First-principles data

crystal	space group	case	theory	lattice component of thermal conductivity (κl) [W/(m K)]	κ_lat without phonon-isotope scattering [W/(m K)]	lattice thermal conductivity including grain-boundary scattering (100 nm grains) [W/(m K)]	lattice heat diffusivity [mm²/s]	CV [MJ/(m³ K)]	Cv-weighted anharmonic phonon linewidth as % of frequency
Cs3Re3S4I4	Fm-3m	at 300 K	r²SCAN+rVV10	0.26	0.26	0.23	0.23	1.10	3.6
ZnCoTeO6	P-31c	at 300 kelvin	r²SCAN+U	6.2	6.3	4.3	2.2	2.86	1.9